Calculated properties

orthorhombic LiHfSnS₄ (Imma) | r²SCAN | volume 22.2 Å³/atom
rhombohedral Cu₆AlO₈Cl (R3̄m) | r²SCAN | states at the Fermi level per eV per atom of its element (Cu 3d) 0.12 | states at the Fermi level per eV per atom of its element (Al 3p) 0.004 | states at the Fermi level per eV per atom of its element (Cl 3p) 0.006 | states at the Fermi level per eV per atom of its element (O 2p) 0.096
tetragonal FeNi₂PdN (P4/mmm) | r²SCAN | shear modulus 81.3 GPa | Young's modulus 216 GPa | Poisson ratio 0.33 | density 8.89 g/cm³ | hydrostatic bulk modulus 214 GPa | universal anisotropy index 0.35
tetragonal CuBe₂GaTe₄ (I4̄2m) | HSE06+SOC | undoped conductivity over relaxation time (900 K) 0.00068 ×10¹⁸ per Ω m s
Na3Pr(BO3)2 (P21/c) | r²SCAN (remark: 4f levels left out) | energy above hull 0.0 meV/atom | density 3.65 g/cm³
monoclinic CaSb₂O₄ (C2/m) | r2SCAN+SOC | r2SCAN gap with the coupling 3.06 eV
CaPd(BO3)2 (R-3) | r²SCAN | formation energy -2.18 eV/atom
tetragonal ScPdAgAu (I4̄m2) | r²SCAN | states at Fermi level with spin-orbit coupling 0.40 per eV per atom
tetragonal Y₅Te (P4/mmm) | r²SCAN | resistivity times mean free path along worst axis 40.9 ×10⁻¹⁶ Ω m²
CaLaAgSe3 (P21/m) | r2SCAN+rVV10 | energy above hull 87 meV/atom | cohesive energy 4.67 eV/atom | density 5.44 g/cm³
MgLa3Ru (Pm-3m) | MACE-MPA-0 (machine-learned potential) | lowest optical phonon at the zone centre (negative if imaginary) 43.98 cm⁻¹
monoclinic ordered SnS₀.₂₅Se₀.₇₅ (C2/m) | r²SCAN | volume 26.6 Å³/atom
black As, CB electrons | r2SCAN+SOC (remark: The undoped crystal's own electrons and holes change the coefficient by 10 μV/K or more up to 10¹⁸ per cm³ at 300 K, up to 10¹⁹ at 600 K and up to 10²⁰ at 900 K, and the second set's often at heavier doping and lower temperature too. Those values hang on the gap, and on giving electrons and holes the same relaxation time. r2SCAN usually makes a gap too narrow. HSE06 gives these bands a gap of 0.28 eV) | highest power factor over relaxation time (300 K) 12 ×10¹⁰ W/(m K² s) | highest power factor over relaxation time (600 K) 37 ×10¹⁰ W/(m K² s) | highest power factor over relaxation time (900 K) 65 ×10¹⁰ W/(m K² s)
α-Fe2O3 (R-3c), (11-20) surface, 4.7 Å film | r²SCAN | mean distance to the nearest neighbour 1.853 Å | distance between the film's outermost nuclei 4.316 Å | shortest distance between two atoms 1.781 Å
La4Si2O7S3 (I41/amd) | HSE06 | calculated band gap 3.74 eV
Sc2O2S (P-3m1), -3% uniaxial strain along [0001] | DSH | calculated smallest direct gap 4.480 eV
V3ZnC2 (P63/mmc) | PBEsol | lowest optical phonon at the zone centre (negative if imaginary) 72.28 cm⁻¹ | resistivity from phonons at 300 K (in the basal plane) 26.92 μΩ cm | resistivity from phonons at 300 K (along c) 61.22 μΩ cm | electron-phonon coupling constant λ 0.278 | electrons' mean free path at 300 K 5.748 nm
monoclinic SrMgF₄ (P2₁) | PBEsol | lattice constant a 7.506 Å | lattice constant b 16.865 Å | lattice constant c 7.782 Å | cell angle β 104.91 degrees
C10H11NO8Zn (P21) | HSE06 | calculated least direct gap 3.68 eV | calculated band gap with spin-orbit coupling 3.68 eV
trigonal Na₄Mn₃SiO₇ (P3) | r2SCAN+U | magnetisation with spins free to turn 0.00 T | net moment per magnetic atom with spins free to turn 0.00 μB
rhombohedral Ce₆TaO₁₂ (R3̄) | HSE06 | calculated band gap 0.00 eV
cubic ScTiIrNi (F4̄3m), (110) surface plane, 6.6 Å film | rev-vdW-DF2 (remark: doubtful: it includes the strain energy of another functional's geometry) | surface energy 1.76 J/m2
hexagonal diamond Si | r²SCAN | static dielectric constant 11.7; vs experiment: Si (diamond, Fd-3m): static permittivity = 11.7
rhombohedral Li₄YPu₃S₈ (R3̄m) | r²SCAN | sizes of spin moments (with spin-orbit coupling, Pu) 4.54 μB | net spin moment (with spin-orbit coupling) 14.55 μB per formula unit